Calculated properties

crystal & space group & case & method & remark & result \\
\hline
orthorhombic In$_{3}$Hf$_{2}$ & Fdd2, no. 43 & - & DFT-r2SCAN & - & average volume per atom 21.8 Å³ per atom \\
triclinic Al$_{4}$Ba$_{3}$O$_{9}$ & P$\bar{1}$, no. 2 & Al vacancy defect, 2i site at (0.41, 0.18, 0.81), under the growth conditions most favorable for the defect & r2SCAN with HSE06 band edges & further charges may be stable & formation energy (charge +2, Fermi level at VBM) 3.62 eV; formation energy (charge +1, Fermi level at VBM) 4.27 eV; formation energy (charge 0, Fermi level at VBM) 5.37 eV; formation energy (charge -1, Fermi level at VBM) 6.83 eV; formation energy (charge -2, Fermi level at VBM) 9.23 eV; formation energy (charge -3, Fermi level at VBM) 11.68 eV \\